orthorhombic Mg2AlTaN4 (Pmn2_1), at 300 K
functional: r²SCAN
50% thermal conductivity accumulation frequency: 67 cm⁻¹
90% thermal conductivity accumulation frequency: 148 cm⁻¹

A-type Y2O3 (P-3m1), at 600 K
functional: r²SCAN
50% thermal conductivity accumulation frequency: 94 cm⁻¹
90% thermal conductivity accumulation frequency: 386 cm⁻¹